* Sr6As2NS (P21/c): r2SCAN+rVV10 magnetisation 0.039 T, spin polarisation at Fermi level 92 %
* PuCuCsCl6 (C2): r2SCAN+U+rVV10 magnetisation 0.17 T
* Pt4Rh3Ni2 (C2/m): r2SCAN magnetisation 0.51 T, spin polarisation at Fermi level -15 %
* Pu3Ca5N8 (R-3m): r2SCAN magnetisation 0.49 T, spin polarisation at Fermi level 100 %
* In2RhMgBa (P4/mmm): r2SCAN magnetisation 0.061 T, spin polarisation at Fermi level -19 %
* La2CuRhO6 (P-1): r2SCAN+U magnetisation 0.19 T, spin polarisation at Fermi level -100 %
* RhEu2LiN2 (Pmmm): r2SCAN magnetisation 1.54 T, spin polarisation at Fermi level 84 %
* Y2VIr4Si3 (P-4m2): r2SCAN magnetisation 0.087 T, spin polarisation at Fermi level 2 %
* MnVTiN (I4mm): r2SCAN magnetisation 0.17 T, spin polarisation at Fermi level 49 %
* C6H16Cl2CuN8O2S2 (P21/c): r2SCAN+rVV10 magnetisation 0.031 T
* FeBaF6 (I4/mmm): r2SCAN+U magnetisation 0.27 T
* C2H14F4N2O2V (P-1): r2SCAN+U+rVV10 magnetisation 0.060 T
* EuBa2Te3 (P-3m1): r2SCAN+rVV10 magnetisation 0.34 T, spin polarisation at Fermi level 91 %
* Ni9CrGe2 (P4/mmm): r2SCAN magnetisation 0.17 T, spin polarisation at Fermi level 46 %
* Co4MnY (F-43m): r2SCAN magnetisation 1.40 T, spin polarisation at Fermi level -77 %
* Mn12Ca2P7 (P-6): r2SCAN magnetisation 0.080 T, spin polarisation at Fermi level -3 %